AuCaCu (C2/m)
functional: r2SCAN
C44: 26.4 GPa
C55: 28.8 GPa
C66: 28.0 GPa
C15: 8.3 GPa
C25: 18.1 GPa
C35: 2.6 GPa

orthorhombic SrHfO₃(001)/rhombohedral BaTiO₃(11-20)
functional: r2SCAN+rVV10 with HSE06 band edges
valence-band edge of SrHfO₃ above that of BaTiO₃: -0.172 eV
conduction-band edge of SrHfO₃ above that of BaTiO₃: 1.90 eV

Al₄La₃Pd₂ (C2/m)
functional: r2SCAN
imaginary dielectric function ε2 (interband only) at 3 eV: 8.2
imaginary dielectric function ε2 (interband only) at 5 eV: 7.0

C₁₀H₁₀Li₂O₈S₂ (P2₁/c)
functional: r2SCAN+rVV10
absolute value of the nuclear quadrupole coupling constant of sulfur: 3.50 MHz
highest pure quadrupole resonance frequency of sulfur: 1.82 MHz

Se₂Zr (R-3m)
functional: r2SCAN+rVV10
atomic volume: 26.4 Å^3/atom

LuMgRbS₃ (Cmcm)
functional: r2SCAN+rVV10
calculated lowest direct bandgap: 3.40 eV

(110)-oriented B₂Ni₃Pd surface (Fmm2), 5.6 Å thick
functional: r2SCAN
remark: doubtful: the cells may differ in a second way, such as a distortion that only some of them made, so their differences needn't come from the stated change
N(E) within ~0.2 eV of EF: 0.627 states/eV per atom

Br₆DyNa₃ (R3)
functional: r2SCAN+rVV10
remark: 4f levels left out
energy above the convex hull: 6 meV atom⁻¹
density ρ: 3.95 g/cm^3

Mn2GaAl (P4/mmm)
functional: r2SCAN
largest magnetic moment from the spin density integrated over an atomic sphere: 3.30 Bohr magnetons
stabilization energy of the best altermagnetic state over the best competing magnetic state: -46 meV per magnetic atom

AgGe₄Pt₃Sr₂ (P-4m2)
functional: r2SCAN
closest Pt–Ge contact distance: 2.51 angstrom
closest Ag–Ge contact distance: 2.60 angstrom
closest Sr–Ge contact distance: 3.34 angstrom

Chevrel-phase Mo₆S₈U
functional: r2SCAN
average Bader charge of U: 2.06 e
average Bader charge of Mo: 0.97 e
average Bader charge of S: -0.99 e

CdCrF₆ (R-3)
functional: PBEsol
formation energy per atom: -2.34 eV per atom

SrSb2 (P21/m), holes
functional: r2SCAN+SOC
remark: The undoped crystal's own electrons and holes change the coefficient by 10 μV/K or more up to 10¹⁹ per cm³ at 300 K, up to 10²⁰ at 600 K and up to 10²⁰ at 900 K, and the second set's often at heavier doping and lower temperature too. Those values, of which some even have their sign reversed, hang on the gap, and on giving electrons and holes the same relaxation time. r2SCAN usually makes a gap too narrow. HSE06 gives these bands a gap of 0.07 eV
max. power factor/τ (Seebeck magnitude ≥ 100 μV/K, T = 600 K): 20 ×10¹⁰ W/(m K² s)

N₂Ti₅Zr (P3m1)
functional: r2SCAN
density ρ: 5.16 g/cm^3
signed distance to the hull of all other phases (positive above): 141 meV atom⁻¹
cohesive energy: 5.79 eV per atom
density of states at the Fermi level: 0.93 per eV per atom

(11-20)-oriented CSnY₂ surface (R-3m), 3.6 Å thick
functional: HSE06
remark: doubtful: it includes the strain energy of another functional's geometry
specific surface energy: 1.08 J/m^2

NbW5Mo4 (P4/mmm), (110) surface, 4.5 Å film
functional: HISS
WF: 4.72 eV

CrPTi (P-62m)
functional: r2SCAN
unscreened intraband plasma energy: 2.04 eV
minimum Drude plasma frequency over polarization directions: 1.82 eV
energy of the lowest plasmon mode: 21.88 eV
solar absorptivity of the opaque material: 42 %
light transmittance τv of a 10 nm layer: 15 %
hyperbolic spectral bandwidth Δ(ħω): 0.00 eV

H₆KRuY (F-43m), neutral Oᵢ center, 36-atom simulation cell
functional: HSE06
calculated maximum gap around the Fermi energy: 3.395 eV
calculated HOMO-LUMO gap: 3.395 eV

F₅NaNp (C2/c)
functional: r2SCAN
electron effective mass along the c axis: 4.4 m₀

F₁₂ThZr₂ (C2/m), conduction-band electrons
functional: r2SCAN+SOC
absolute Seebeck coefficient S(T = 600 K) at doping level N = 1e+18 cm⁻³: -700 μV/K
absolute Seebeck coefficient S(T = 600 K) at doping level N = 1e+19 cm⁻³: -502 μV/K
absolute Seebeck coefficient S(T = 600 K) at doping level N = 1e+20 cm⁻³: -304 μV/K
absolute Seebeck coefficient S(T = 600 K) at doping level N = 1e+21 cm⁻³: -109 μV/K

S₂Sn (R-3m), P = 1 GPa
functional: TASK
remark: doubtful
hole effective mass (harmonic mean over directions): 0.660 m₀

Na2Ra2UO2S4 (P-1)
functional: r2SCAN
closest U–O contact distance: 1.90 angstrom
closest Na–O contact distance: 2.38 angstrom
closest U–S contact distance: 2.67 angstrom
closest Ra–O contact distance: 2.85 angstrom

AuF₅Pb (C2/c)
functional: HSE06
assured HSE06 conduction-band complexity factor: 1.8
assured electron DOS mass mde calculated with the HSE06 hybrid functional: 1.89 m₀
HSE06 minimum same-k energy spacing from the lowest conduction band to the next near the conduction band minimum (up to 5 eV): 0.50 eV
larger of the electron and hole density-of-states effective masses (HSE06): 3.38 m₀

Ba₄O₁₂PdRe₂ (C2/m)
functional: r2SCAN shifted to the HSE06 gap
calculated E_onset − Eg: 0.25 eV
optical absorption edge at 10 μm⁻¹ (direct transitions only): 3.03 eV
direct absorption coefficient at 589 nm: 0.00 per μm
η_max of an ideal 0.5 μm thick solar cell (direct transitions only): 8.3 %